formula & symmetry & system & method & result \\
\hline
KSi$_2$P$_3$ & C2/c & native phosphorus interstitial & HSE & transition level ε(+/0) measured from the VBM 1.57 eV; transition level ε(+/0) measured down from the CBM 0.11 eV; transition level ε(0/−) measured from the VBM 1.59 eV; transition level ε(0/−) measured down from the CBM 0.09 eV \\
GaCuTeS & Cc & fluorine replacing sulfur & r²SCAN with HSE06 band edges & transition level ε(+/−) measured from the VBM 0.84 eV; transition level ε(+/−) measured down from the CBM 0.79 eV \\